First-principles data

| crystal | symmetry | system | method | remark | result |
|---|---|---|---|---|---|
| ZnGaCr4S8 | F-43m | - | r²SCAN | metallic, and in good metals electrons carry most of the heat | electronic thermal conductivity by Wiedemann Franz at 300 K (PBEsol) 11 W/(m K); bulk over shear modulus 1.98; longitudinal sound speed 6.04 km/s; transverse sound speed 3.32 km/s; mean sound speed 3.70 km/s; Debye temperature 420 K; minimum lattice thermal conductivity 1.0 W/(m K) |
| SrCaMnGaO5 | C2 | - | r²SCAN+U | - | rms displacement along one axis at 0 K (Sr) 0.039 Å; rms displacement along one axis at 0 K (Ca) 0.048 Å; rms displacement along one axis at 0 K (Mn) 0.038 Å; rms displacement along one axis at 0 K (Ga) 0.037 Å; rms displacement along one axis at 0 K (O) 0.058 Å |
| Sc8Ge3PTe4 | R-3m | - | r²SCAN | - | unscreened plasma energy of free electrons 2.69 eV; least unscreened plasma energy over polarisations 2.39 eV; lowest plasmon 0.63 eV; width of clear window above plasmon 0.00 eV; sunlight absorbed by an opaque piece 58 %; daylight through a 10 nm film 36 % |
| LaPdSn | P-62m | (0001) surface, ending in La3Pd over Pd2Sn3 | r²SCAN | - | work function 2.96 eV |
| CuAsS | Pbcn | - | TM | - | theoretical band gap 0.20 eV |
| BaRh | P6_3/mmc | - | r²SCAN+rVV10 | - | layer thickness between outermost nuclei 3.93 Å; layer strain when freed 1.1 %; layer spacing in the crystal 8.46 Å; shortest contact between layers 5.00 Å |
| Ti4AuSiC2 | P-6m2 | - | PET-MAD-S 1.6 (machine-learned potential) | - | bulk modulus 151 GPa |
| Sr2Au4Ge3Si | P-4m2 | - | HSE06 | - | theoretical band gap 0.00 eV |
| Zr3TaSi4C8 | P1 | - | r²SCAN | - | volume 12.6 Å³ per atom |
| Rh3BSb | P-1 | Sb-121 Mossbauer data | r²SCAN | - | isomer shift against InSb (Sb) 1.90 mm/s; quadrupole coupling (Sb) 5.96 mm/s; field gradient Vzz (Sb) -13.6 ×10²¹ V/m²; field gradient's asymmetry (Sb) 0.20 |
| InVO4 | Cmcm | +2% biaxial strain in the (001) plane | r²SCAN | - | energy relative to the unstrained cell 6.168 meV/atom; mean in-plane stress, positive in tension 3.632 GPa |
| orthorhombic SmCrO3 | - | at 600 K | r²SCAN+U | - | frequency below which heat is carried in 100 nm grains (50%) 72 cm-1; frequency below which heat is carried in 100 nm grains (90%) 300 cm-1 |